Computed values

| Formula | Space group | System | Theory | Remark | Result |
|---|---|---|---|---|---|
| MgCa4Si2N6 | Fddd | vanadium on the Mg site | HSE06 | - | (+2/+1) double donor level above the valence band 0.73 eV; (+2/+1) double donor level below the conduction band 2.92 eV; (+1/0) donor level above the valence band 1.76 eV; (+1/0) donor level below the conduction band 1.88 eV; (0/-1) acceptor level above the valence band 2.99 eV; (0/-1) acceptor level below the conduction band 0.65 eV |
| Ba3(PO4)2 | R-3m | interstitial O | r²SCAN with HSE06 band edges | - | (+2/+1) double donor level above the valence band 0.32 eV; (+2/+1) double donor level below the conduction band 6.68 eV; (+1/0) donor level above the valence band 1.11 eV; (+1/0) donor level below the conduction band 5.89 eV; (0/-1) acceptor level above the valence band 3.24 eV; (0/-1) acceptor level below the conduction band 3.76 eV |
| As2SO6 | P21212 | Cl on the O site (Cl_O), Wyckoff 4c, x = 0.12, y = 0.09, z = 0.37 | HSE06 | - | (+1/-1) transition level above the valence band 2.56 eV; (+1/-1) transition level below the conduction band 3.24 eV |
| GaZnLa3Se7 | P63 | Si on the Ga site (Si_Ga) | HSE06 | further charges may be stable | (+1/0) donor level above the valence band 2.42 eV; (+1/0) donor level below the conduction band 0.03 eV |
| Zn5Te4S | Imm2 | vacant Te site (Va_Te), 4d site at (0, 0.3, 0.29) | DD-RSH-CAM | - | (+2/0) transition level above the valence band 0.66 eV; (+2/0) transition level below the conduction band 1.70 eV; (0/-2) transition level above the valence band 1.91 eV; (0/-2) transition level below the conduction band 0.45 eV |
| monoclinic gallium oxide | - | Al–O defect pair (Al_Ga–O_i) | PBE0 | - | (+1/0) donor level above the valence band 1.85 eV; (0/-2) transition level above the valence band 3.65 eV |
| BeZn3Se4 | I-42m | Zn on the Se site (Zn_Se) | DD-RSH-CAM | - | (+2/+1) double donor level above the valence band 1.90 eV; (+2/+1) double donor level below the conduction band 1.69 eV; (+1/0) donor level above the valence band 2.20 eV; (+1/0) donor level below the conduction band 1.39 eV; (0/-1) acceptor level above the valence band 2.71 eV; (0/-1) acceptor level below the conduction band 0.89 eV |
| Na8CsB21O36 | I-4 | H interstitial (H_i) | HSE06 | - | (+1/-1) transition level above the valence band 3.94 eV; (+1/-1) transition level below the conduction band 2.62 eV |
| 1T-SnSe2 | P-3m1 | Pr on Sn's site | HSE06 | 4f levels left out | (+1/-1) transition level above the valence band 0.49 eV; (+1/-1) transition level below the conduction band 0.81 eV |
| Cu2AgSbS4 | I-42m | Sr on the Ag site (Sr_Ag) | r²SCAN with HSE06 band edges | - | (+1/0) donor level above the valence band 0.70 eV; (+1/0) donor level below the conduction band 0.01 eV |
| Tb3WO9B | P63 | vacant Tb site (Va_Tb) | r²SCAN with HSE06 band edges | further charges may be stable; 4f levels left out | (+2/+1) double donor level above the valence band 1.43 eV; (+2/+1) double donor level below the conduction band 3.43 eV; (+1/-1) transition level above the valence band 1.51 eV; (+1/-1) transition level below the conduction band 3.35 eV; (-2/-3) triple acceptor level above the valence band 2.09 eV; (-2/-3) triple acceptor level below the conduction band 2.77 eV |
| AgZn2AlS4 | I-42m | N on S's site | HSE06 | further charges may be stable | (+1/0) donor level above the valence band 0.42 eV; (+1/0) donor level below the conduction band 2.67 eV; (0/-1) acceptor level above the valence band 0.66 eV; (0/-1) acceptor level below the conduction band 2.43 eV |
| hexagonal Rb3Sb | P63/mmc | Te on Sb's site | DD-RSH-CAM | - | (+1/0) donor level above the valence band 0.99 eV; (+1/0) donor level below the conduction band 0.02 eV |
| molybdenum trioxide | Pna21 | Li interstitial (Li_i) | DD-RSH-CAM | - | (+1/0) donor level above the valence band 3.89 eV; (+1/0) donor level below the conduction band 0.02 eV |
| MgCdZn2Te4 | I-42m | Al on Mg's site | r²SCAN+rVV10 with HSE06 band edges | - | (+1/0) donor level above the valence band 2.22 eV; (+1/0) donor level below the conduction band 0.02 eV |
| BaAl2Sb2O7 | R32 | Al on Sb's site | r²SCAN with HSE06 band edges | further charges may be stable | (0/-2) transition level above the valence band 4.14 eV; (0/-2) transition level below the conduction band 0.30 eV |